Calculated properties

Ba3Zn2In2 in C2/m, #12 by r2SCAN -> ε′(633 nm) -4.7, imaginary relative permittivity (2nk) at 633 nm 8.5
SrCaRh2N2 in P-4m2 by r2SCAN -> imaginary part of the dielectric constant due to interband transitions at 3 eV 8.9, imaginary part of the dielectric constant due to interband transitions at 5 eV 3.3
MgAcSiBr in R-3m, #166, with the lattice vectors of MgAcGeBr by vdW-DF2 -> lowest optical phonon frequency at Γ (imaginary shown as negative) 33.56 1/cm
Ni (111) deposited on MoO3 (100) (molybdite type) by r2SCAN+rVV10 with HSE06 band edges -> n-type Schottky barrier 0.38 eV